DFT results

formula  space group  method  remark  energy of mixing ΔE_mix (reference states: SrO and MgO, both in space group Fm-3m) [meV/atom]
Sr₃MgO₄  Pm-3m  rigid-ion Morse (force field)  doubtful: the cell and its end members may not have kept one structure  214.1